Calculated properties

formula, space group, functional, result
tetragonal Y₆In₃O₂, "I4/mmm, No. 139", SevenNet-l3i5 (machine-learned potential), volume of the unit cell 557.8 Å³; number of formula units Z 2
cubic SrReO₃, "Pm3̄m, No. 221", DFT-r2SCAN, volume of the unit cell (5 atoms) 62.90 Å³
trigonal Mg₂ZnP₂, "P3m1, No. 156", r2SCAN+rVV10, volume of the unit cell 90.70 Å³; number of formula units Z 1; volume per atom 18.14 Å³
trigonal TiPt₂Se₆, "P3̄m1, No. 164", rev-vdW-DF2, volume of the unit cell 198.2 Å³; number of atoms in the cell 9; volume per atom 22.02 Å³